Computed values

SnMg22Te24 in Amm2 by r²SCAN+rVV10 => volume 34 Å³/atom
POF3 in P-3m1 by r²SCAN+rVV10 => bulk modulus 13 GPa
YZrSn in P4/nmm by SevenNet-0 (machine-learned potential) => bulk modulus 74 GPa
VHfP in Pnma, interstitial H (H_i) by r²SCAN => binding energy of one added H atom -0.21 eV, volume that one added H atom takes up 2.4 Å³, change of the cell's net moment with one H atom added 0.00 μB
Ni2Ti2GeSb in I-42d by r²SCAN => quadrupole coupling size (Ni) 8.08 MHz, highest NQR line (Ni) 4.60 MHz, field gradient Vzz (Ge) -1.76 ×10²¹ V/m², field gradient's asymmetry (Ge) 0.00, quadrupole coupling size (Ge) 8.35 MHz, highest NQR line (Ge) 1.39 MHz
IrRu2W in Ama2 by r²SCAN => theoretical band gap 0.0 eV
Ga2Pt2YBa in P-3m1 by r²SCAN => energy of formation -1.0 eV/atom
AlP(110) contacted by PtGe by r²SCAN => interface energy 0.638 J/m²